## Mg₄La₂PtAg (#38)
GGA-PBEsol results
bulk elastic modulus: 57 GPa

## Mg₃GaAlN₄ (#9), In dopant on an Al site, on 1 of 4 sublattice sites
r2SCAN+rVV10 results
substitution energy E_sub: 3.8 eV